DFT-PBEsol run on CaAl2C2 (P-3m1, trigonal) finished: electron effective mass = 0.38 m0
r2SCAN+U run on calcium magnesium tungstate (Ca2MgWO6) (P2_1/c, monoclinic) finished: calculated electronic band gap = 3.92 eV